At the r²SCAN+U level, Ca2CrRuO6 (P21/c) shows a stiffness coefficient c46 of 1.6 GPa. According to r²SCAN, orthorhombic B4O7Sn (Pmn21, #31) has a stiffness coefficient c44 of 103 GPa, a stiffness coefficient c55 of 131 GPa and a stiffness coefficient c66 of 127 GPa. At the r²SCAN level, orthorhombic Ge3SiY4 (Pmm2, #25) shows a stiffness coefficient c11 of 167 GPa, a stiffness coefficient c12 of 70.2 GPa, a stiffness coefficient c13 of 20.5 GPa, a stiffness coefficient c22 of 165 GPa, a stiffness coefficient c23 of 38.7 GPa and a stiffness coefficient c33 of 197 GPa. At the r²SCAN level, hexagonal AlBW2 (P63/mmc, #194) shows a stiffness coefficient c11 of 351 GPa, a stiffness coefficient c12 of 114 GPa, a stiffness coefficient c13 of 181 GPa, a stiffness coefficient c33 of 317 GPa and a stiffness coefficient c44 of 179 GPa.